Computed values

Ce5Sb3 [P63/mcm] / r2SCAN+rVV10 / volume of the conventional unit cell (16 atoms): 495.5 Å³ / volume per atom: 30.97 Å³
Mg3N2 [R-3c] / PET-OMat-S (machine-learned potential) / unit cell volume (hexagonal axes, 30 atoms): 369.0 Å³
TaW2MoP4 [Amm2] / MS2 / volume of the conventional unit cell (Z = 2): 233.6 Å³ / volume per atom: 14.60 Å³
K2HfO3 [P63/mcm] / r2SCAN meta-GGA / volume of the conventional unit cell: 362.6 Å³ / number of atoms in the cell: 24
orthorhombic LaTaO4 / r2SCAN meta-GGA / unit cell volume (Z = 4): 328.6 Å³
PbS3 [Aea2] / r2SCAN+rVV10 / cell volume (16 atoms): 391.8 Å³
CaLaZnIn [F-43m] / r2SCAN meta-GGA / unit cell volume (16 atoms): 446.9 Å³
CrNi3Se2S2 [Cmm2] / r2SCAN meta-GGA / unit cell volume: 292.3 Å³ / number of formula units Z: 2